Computed values

NaZnGaF6 in P-31c; r²SCAN; mean Bader charge (Na) 0.92 e; mean Bader charge (Zn) 1.51 e; mean Bader charge (Ga) 2.19 e; mean Bader charge (F) -0.77 e
TiW6Cr in P4/mmm; r²SCAN; mean Bader charge (Ti) 1.26 e; mean Bader charge (W) -0.28 e; mean Bader charge (Cr) 0.39 e
TaZnAl in Amm2; r²SCAN; mean Bader charge (Ta) 0.36 e; mean Bader charge (Zn) -0.92 e
C8H10Mn3N8O10 in P21/c; r2SCAN+rVV10; mean Bader charge (Mn) 1.58 e; mean Bader charge (C) 1.10 e; mean Bader charge (O) -1.29 e; mean Bader charge (N) -0.72 e; mean Bader charge (H) 0.51 e
PrCoGe3 in I4mm; r²SCAN; mean Bader charge (Pr) 1.55 e; mean Bader charge (Co) -0.45 e; mean Bader charge (Ge) -0.37 e
ordered Sr0.5Ca3.5Mn3TiO12 in Amm2; r2SCAN+U; mean Bader charge (Sr) 1.60 e; mean Bader charge (Ca) 1.61 e; mean Bader charge (Mn) 2.02 e; mean Bader charge (Ti) 2.37 e; mean Bader charge (O) -1.24 e
MgFeW2N4 in P21/m; r²SCAN; mean Bader charge (Mg) 1.71 e; mean Bader charge (Fe) 1.21 e; mean Bader charge (W) 1.82 e; mean Bader charge (N) -1.64 e
Ti4AlC2Sb in P-6m2; r²SCAN; mean Bader charge (Ti) 1.47 e; mean Bader charge (Al) -0.82 e; mean Bader charge (C) -2.09 e; mean Bader charge (Sb) -0.89 e
Ba2Ag4SnSb3 in P-4m2; r2SCAN+rVV10; mean Bader charge (Ba) 1.31 e; mean Bader charge (Ag) -0.27 e; mean Bader charge (Sn) 0.02 e; mean Bader charge (Sb) -0.53 e
MoRhPd4 in P2/m; r²SCAN; mean Bader charge (Mo) 0.89 e; mean Bader charge (Rh) -0.26 e; mean Bader charge (Pd) -0.16 e
Ba2Cu(AsO4)2 in C2/m; r2SCAN+U; mean Bader charge (Ba) 1.68 e; mean Bader charge (Cu) 1.24 e; mean Bader charge (As) 2.77 e; mean Bader charge (O) -1.27 e
LaRuSi in P4/nmm; r²SCAN; mean Bader charge (La) 1.26 e; mean Bader charge (Ru) -0.98 e; mean Bader charge (Si) -0.27 e